Calculated properties

Within r2SCAN, tetragonal YRh2B2C (I4/mmm) is found to have a permittivity at 633 nm (ε1) of 2.8 and a permittivity at 633 nm (ε2) of 18.

tetragonal LaAu5In (P4/nmm) was studied in r2SCAN, where its permittivity at 633 nm (ε1) equals -6.4 and its permittivity at 633 nm (ε2) equals 24.

tetragonal Hf2FeIr (P4/mmm) was studied in r2SCAN, where its permittivity at 633 nm (ε1) equals 4.6 and its permittivity at 633 nm (ε2) equals 18.

Within r2SCAN, HfNb4In (Cmmm) is found to have a permittivity at 633 nm (ε1) of -4.3 and a permittivity at 633 nm (ε2) of 24.